When BaSnSb2 (space group No. 122) is calculated with r2SCAN+rVV10, the unit cell volume is 600.3 Å³ and the number of atoms in the cell is 16.
When α-quartz GeO2 (space group No. 154) is calculated with MACE-MPA-0 (machine-learned potential), the unit cell volume is 129.3 Å³ and the number of formula units Z is 3.